Computed values

## AcZnIO6 in P312
DFT (r2SCAN) results
unit cell volume (9 atoms): 128.8 Å³

## tetragonal N₅TaTi₄ in I4/mmm, tetragonal
DFT (r2SCAN) results
cell volume V: 195.0 Å³
number of formula units Z: 2

## tetragonal Br₆CdCs₂Pb in P4/mmm, tetragonal
DFT (r2SCAN) results
unit cell volume (Z = 1): 380.9 Å³

## alpha-GeSe in Pnma
rev-vdW-DF2 results
cell volume (8 atoms): 191.2 Å³

## Sc2BiP in P63/mmc
DFT (r2SCAN) results
volume of the unit cell: 181.0 Å³
number of atoms in the cell: 8

## Cd3Be5Te8 in R3m
DFT (r2SCAN) results
volume of the unit cell (hexagonal axes): 1302 Å³
number of atoms in the cell: 48

## mitrofanovite Pt₃Te₄
vdW-DF-cx results
volume of the unit cell (hexagonal axes): 489.3 Å³
number of formula units Z: 3
volume per atom: 23.30 Å³

## tetragonal Ni₆PbTi in P4/mmm, tetragonal
PET-OMat-S (machine-learned potential) results
conventional cell volume (8 atoms): 101.7 Å³
volume per atom: 12.71 Å³

## tetragonal Ag₈Al₁₅Cu₈ReS₃₂ in P-4, tetragonal
r2SCANh results
conventional cell volume: 1261 Å³
number of formula units Z: 1

## C15b AuBe₅
DFT (r2SCAN) results
conventional cell volume: 226.8 Å³
number of atoms in the cell: 24

## Ga2Al3PAs4 in Imm2
DFT (r2SCAN) results
conventional cell volume: 446.1 Å³
number of formula units Z: 2
volume per atom: 22.31 Å³

## TlVTeO6 in Cc
r2SCAN+U results
unit-cell volume (Z = 8): 1005 Å³
volume per atom: 13.96 Å³